First-principles data

| Compound | Space group | Theory | Result |
|---|---|---|---|
| TaFe3 | P6_3/mmc, no. 194 | r2SCAN | total spin moment 5.70 μB/formula unit |
| ZrSiTe | P4/nmm | HSE06+D3 | net magnetic moment 0.00 μB per formula unit |